formula & space group & method & remark & result \\
\hline
S1 Sb1 Se2 Zn1 & P$\bar{3}$m1, No. 164 & r2SCAN+rVV10 & - & cell volume V (Z = 2) 244.5 Å³ \\
Cd2STe & R3m & DFT (PBE) & - & conventional cell volume (hexagonal axes) 374.3 Å³; number of formula units Z 3 \\
Be1 Cu2 S2 Se2 Sn1 & C2, No. 5 & DFT-LDA & - & cell volume V 303.2 Å³; number of formula units Z 2 \\
Al1 Cu2 Ga1 O4 & I$\bar{4}$, No. 82 & SevenNet-0 (machine-learned potential) & - & unit cell volume 187.7 Å³; number of formula units Z 2; volume per atom 11.73 Å³ \\
Ba4Ga4SnSe12 & P-421c & r2SCAN+rVV10 & - & cell volume V (Z = 2) 1211 Å³ \\
O3-lithium chromium oxide & - & DFT (PBEsol) & not the ground state & unit-cell volume (hexagonal axes) 104.2 Å³; number of formula units Z 3; volume per atom 8.682 Å³ \\
Co1 Cu1 Fe1 N4 Ni1 Sr2 & P4mm, No. 99 & DFT (r2SCAN) & - & unit cell volume (80 atoms) 1109 Å³; volume per atom 13.86 Å³ \\
Co4W2SiGe3 & Amm2 & DFT (r2SCAN) & - & unit cell volume 260.2 Å³; number of formula units Z 2 \\
As1 Au1 Cu2 S2 Se2 & Cmm2, No. 35 & DFT (PBE) & - & unit cell volume (16 atoms) 349.6 Å³ \\
rock-salt yttrium monoxide & - & DFT (PBE) & - & cell volume V (Z = 4) 112.1 Å³; volume per atom 14.01 Å³ \\
Gd1 In1 Ni1 & P$\bar{6}$2m, No. 189 & DFT (r2SCAN) & - & unit-cell volume (Z = 3) 183.6 Å³ \\
Na18PtV5Cl36 & P-1 & hybrid DFT (HSE06) & - & conventional cell volume (Z = 1) 1669 Å³ \\
Ca1 S3 Sn2 & P$\bar{3}$m1, No. 164 & DFT (r2SCAN) & - & volume of the conventional unit cell (6 atoms) 146.6 Å³; volume per atom 24.44 Å³ \\
Cu3 S1 Se3 Ta1 & R3m, No. 160 & DFT (r2SCAN) & - & unit cell volume (hexagonal axes) 533.2 Å³; number of formula units Z 3 \\
thallium indium disulfide (TlInS$_{2}$) & R$\bar{3}$m, No. 166 & RPBE & - & conventional cell volume (hexagonal axes) 310.9 Å³; number of atoms in the cell 12 \\
Co2 Rh1 Ru2 & R3m, No. 160 & PET-OMat-S (machine-learned potential) & - & cell volume (hexagonal axes, Z = 3) 191.7 Å³ \\
Tl2TeCl4I2 & I4/m & DFT (r2SCAN) & - & conventional cell volume 606.6 Å³; number of atoms in the cell 18 \\
tungsten disulfide (WS$_{2}$) & P6$_{3}$/mmc, No. 194 & optB88-vdW & - & unit-cell volume (6 atoms) 110.7 Å³; volume per atom 18.45 Å³ \\
Sc2Ti2O7 & C2/m & DFT (r2SCAN) & - & unit cell volume (22 atoms) 287.8 Å³; volume per atom 13.08 Å³ \\
Hg4 Se1 Te4 Zn1 & I$\bar{4}$, No. 82 & Stillinger-Weber (force field) & - & unit cell volume 628.6 Å³; number of formula units Z 2 \\
Mg1 Pb1 S1 Se1 & R3m, No. 160 & PET-OMat-S (machine-learned potential) & - & unit cell volume (hexagonal axes) 286.0 Å³; number of formula units Z 3 \\
Rb1 Rh1 Te2 & R3m, No. 160 & vdW-DF2 & - & unit cell volume (hexagonal axes) 399.2 Å³; number of formula units Z 3 \\
Cd1 Mg1 S1 Se1 & P3m1, No. 156 & DFT (PBEsol) & - & unit cell volume (4 atoms) 101.7 Å³; volume per atom 25.43 Å³ \\
LiCuZnSnS2Se2 & P1 & ωB97X & doubtful: the cell isn't fully relaxed & cell volume V (8 atoms) 178.8 Å³ \\